Calculated properties

formula; symmetry; method; hole mass (at 13° from [10−1]) [m_e]; hole mass (at 25° from the normal to the ab plane) [m_e]; hole mass (along b) [m_e]
LiMnI3; #12; r2SCAN+U+rVV10; 0.83; 3.8; 14